[LDA] stannite Cu2ZnGeS4, -1.5% (001) biaxial strain: energy relative to the unstrained structure = 2.811 meV atom⁻¹, direction-averaged in-plane stress σip (positive for tension) = -1.717 GPa
[r2SCAN] monoclinic Y3Ni3Ge (C2/m): heat of formation = -0.52 eV per atom
[WC] Sr4Sc2C (I41/amd): DOS within ~0.4 eV of EF = 1.987 states/eV per atom
[LDA] orthorhombic In6AlPAs6 (Imm2), neutral missing In atom (site 1 of 3), 28-atom supercell (remark: doubtful): net μ_spin per cell = 0.000 μ_B, largest local spin magnetic moment μ_spin = 0.000 μ_B